Simulation summary

r²SCAN run on TlMnAs3S6 (P31c) finished: dE_g/dP = -142 meV/GPa, calculated ∂Eg/∂(ln V) = 2.08 eV, calculated hydrostatic deformation potential of the lowest direct gap (dE/d ln V) = 2.03 eV, volume dependence of the magnetic moment, ∂ln m/∂ln V = 0.04, bulk modulus = 14.6 GPa
r2SCAN+U run on YCrSnO6 (Cc) finished: dE_g/dP = -9.2 meV/GPa, calculated ∂Eg/∂(ln V) = 1.32 eV, calculated hydrostatic deformation potential of the lowest direct gap (dE/d ln V) = 1.20 eV, volume dependence of the magnetic moment, ∂ln m/∂ln V = 0.80, bulk modulus = 143 GPa
r²SCAN run on CaIn2S4 (calcium indium sulfide) (Imma) finished: dE_g/dP = 57.3 meV/GPa, calculated ∂Eg/∂(ln V) = -3.87 eV, calculated hydrostatic deformation potential of the lowest direct gap (dE/d ln V) = -3.87 eV, bulk modulus = 67.5 GPa
r2SCAN+rVV10 run on Cs3Re2OCl10 (I4/mmm) finished: dE_g/dP = -25.2 meV/GPa, calculated ∂Eg/∂(ln V) = 0.46 eV, calculated hydrostatic deformation potential of the lowest direct gap (dE/d ln V) = 0.45 eV, volume dependence of the magnetic moment, ∂ln m/∂ln V = 0.15, bulk modulus = 18.1 GPa
r2SCAN+rVV10 run on C15H12BrN3O (P2_1) finished: dE_g/dP = -127 meV/GPa, calculated ∂Eg/∂(ln V) = 1.36 eV, calculated hydrostatic deformation potential of the lowest direct gap (dE/d ln V) = 1.34 eV, bulk modulus = 10.7 GPa
r2SCAN+rVV10 run on BaIn2As2 (P21/m) finished: dE_g/dP = 43.6 meV/GPa, calculated ∂Eg/∂(ln V) = -1.77 eV, calculated hydrostatic deformation potential of the lowest direct gap (dE/d ln V) = -2.01 eV, bulk modulus = 40.5 GPa
r²SCAN run on Na2Zn2O3 (P2_1/c) finished: dE_g/dP = 24.0 meV/GPa, calculated ∂Eg/∂(ln V) = -1.95 eV, calculated hydrostatic deformation potential of the lowest direct gap (dE/d ln V) = -1.95 eV, bulk modulus = 81.1 GPa
r2SCAN+rVV10 run on C2H7NO3S (P2_1/c) finished: dE_g/dP = 209 meV/GPa, calculated ∂Eg/∂(ln V) = -4.25 eV, calculated hydrostatic deformation potential of the lowest direct gap (dE/d ln V) = -4.45 eV, bulk modulus = 20.4 GPa
r²SCAN run on MnGa2AlS6 (C2/c) finished: dE_g/dP = -6.3 meV/GPa, calculated ∂Eg/∂(ln V) = 0.51 eV, calculated hydrostatic deformation potential of the lowest direct gap (dE/d ln V) = 0.97 eV, volume dependence of the magnetic moment, ∂ln m/∂ln V = 0.47, bulk modulus = 80.2 GPa
r2SCAN+rVV10 run on CsKTe5 (Cm) finished: dE_g/dP = -143 meV/GPa, calculated ∂Eg/∂(ln V) = 2.59 eV, calculated hydrostatic deformation potential of the lowest direct gap (dE/d ln V) = 3.30 eV, bulk modulus = 18.0 GPa
r²SCAN run on BaAu2P4 (Fddd) finished: dE_g/dP = 12.2 meV/GPa, calculated ∂Eg/∂(ln V) = -0.48 eV, calculated hydrostatic deformation potential of the lowest direct gap (dE/d ln V) = -0.67 eV, bulk modulus = 39.2 GPa
r2SCAN+rVV10 run on LaAuS2 (P2_1/m) finished: dE_g/dP = -105 meV/GPa, calculated ∂Eg/∂(ln V) = 3.14 eV, calculated hydrostatic deformation potential of the lowest direct gap (dE/d ln V) = 1.36 eV, bulk modulus = 30.0 GPa
r2SCAN+U run on MgNiP2O7 (P-1) finished: dE_g/dP = 9.9 meV/GPa, calculated ∂Eg/∂(ln V) = -1.13 eV, calculated hydrostatic deformation potential of the lowest direct gap (dE/d ln V) = -1.16 eV, volume dependence of the magnetic moment, ∂ln m/∂ln V = 0.03, bulk modulus = 114 GPa
r2SCAN+rVV10 run on C4H7BrINS2 (Cc) finished: dE_g/dP = -27.3 meV/GPa, calculated ∂Eg/∂(ln V) = 0.36 eV, calculated hydrostatic deformation potential of the lowest direct gap (dE/d ln V) = 0.36 eV, bulk modulus = 13.1 GPa
r²SCAN run on Sc2CrHfS6 (R3) finished: dE_g/dP = -37.5 meV/GPa, calculated ∂Eg/∂(ln V) = 3.04 eV, calculated hydrostatic deformation potential of the lowest direct gap (dE/d ln V) = 3.08 eV, volume dependence of the magnetic moment, ∂ln m/∂ln V = 0.40, bulk modulus = 81.0 GPa
r²SCAN run on AgGaOS (P2_1/c) finished: dE_g/dP = 73.9 meV/GPa, calculated ∂Eg/∂(ln V) = -3.00 eV, bulk modulus = 40.6 GPa